Computed values

Within DFT (r2SCAN), Ni3Pd12Zn [P4/mmm] is found to have a mean Bader charge on nickel atoms of 0.37 e, a mean Bader charge on palladium atoms of -0.14 e and a mean Bader charge on zinc atoms of 0.58 e.